## Pt$_2$PdSbTe (P2$_1$/m)
PET-OMat-S (machine-learned potential) results
lowest zone-center optical phonon frequency (negative if imaginary): 45.05 cm-1

## Co$_3$B$_7$O$_{13}$Br (F222)
r2SCAN+U results
remark: has imaginary modes; without LO-TO splitting
ω$_{max}$(Γ): 1250 cm-1